r²SCAN+rVV10 predicts that LiMg7Hg7MoSe8S8 in Pm has a unit-cell volume of 807.7 Å³ and a number of atoms in the cell of 32.
r²SCAN gives CGd₄N₂O in R-3m a unit-cell volume (hexagonal axes) of 379.2 Å³, a number of formula units Z of 3 and a volume per atom of 15.80 Å³.
LDA predicts that BaF₆Si in Fm-3m has a unit-cell volume of 603.9 Å³ and a number of formula units Z of 4.
PBEsol gives ordered Ge₀.₄Sn₀.₆ in R-3m a unit-cell volume (hexagonal axes, 30 atoms) of 903.6 Å³.
r²SCAN gives K2HfO2(O2) in C2/c a unit-cell volume (28 atoms) of 461.7 Å³.
r²SCAN gives Au₃InSn in Pmmn a unit-cell volume of 212.6 Å³ and a number of atoms in the cell of 10.
r²SCAN gives Ba₂H₁₀Mg₃ in C2/m a unit-cell volume of 760.8 Å³ and a number of formula units Z of 4.
HSE06 gives K₂MoO₁₂Ta₂Te in C2 a unit-cell volume of 549.0 Å³ and a number of atoms in the cell of 36.
r²SCAN+D3(BJ) predicts that TiSe in Cmme has a unit-cell volume (Z = 4) of 144.6 Å³.
r²SCAN+D4 predicts that AgAsO₄Sr in Cmcm has a unit-cell volume (Z = 4) of 420.7 Å³.
LDA predicts that Hf2MnRh in P4/mmm has a unit-cell volume of 60.93 Å³ and a number of formula units Z of 1.
HSE06 predicts that Al₄InLa₂Zn₃ in Amm2 has a unit-cell volume (20 atoms) of 419.5 Å³.
LDA predicts that GeSc₂Se₄ in R-3m has a unit-cell volume (hexagonal axes, 21 atoms) of 503.2 Å³.
r²SCAN+rVV10 gives CmHCl₂ in R3m a unit-cell volume (hexagonal axes, 12 atoms) of 247.8 Å³ and a volume per atom of 20.65 Å³.
r²SCAN gives orthorhombic N₂SiZn in Pna2₁ a unit-cell volume of 164.7 Å³, a number of atoms in the cell of 16 and a volume per atom of 10.29 Å³.
PET-OMat-S (machine-learned potential) gives FePt in R-3m a unit-cell volume (hexagonal axes, Z = 3) of 84.38 Å³.
r²SCAN+rVV10 predicts that Br₆CCsLa₃ in C2/m has a unit-cell volume (44 atoms) of 1467 Å³ and a volume per atom of 33.34 Å³.
r²SCAN gives CaF₅Lu in C2/c a unit-cell volume (Z = 4) of 475.2 Å³ and a volume per atom of 16.97 Å³.
PBEsol predicts that ordered AlAs₀.₅P₀.₅ in P3m1 has a unit-cell volume of 86.82 Å³ and a number of atoms in the cell of 4.
r²SCAN+D3(BJ) predicts that CaO₈Ti₄Zn in Amm2 has a unit-cell volume of 283.6 Å³, a number of atoms in the cell of 28 and a volume per atom of 10.13 Å³.
r²SCAN predicts that HfGe2N4 in I-42d has a unit-cell volume of 326.9 Å³, a number of atoms in the cell of 28 and a volume per atom of 11.68 Å³.
r²SCAN+SOC gives AgF₄Sr in I4/mcm a unit-cell volume (Z = 4) of 370.0 Å³.
HSE06 predicts that MnNbAl in P63/mmc has a unit-cell volume (Z = 2) of 97.66 Å³ and a volume per atom of 16.28 Å³.
r²SCAN predicts that CuAu-type As₂GaIn has a unit-cell volume of 102.1 Å³, a number of formula units Z of 1 and a volume per atom of 25.53 Å³.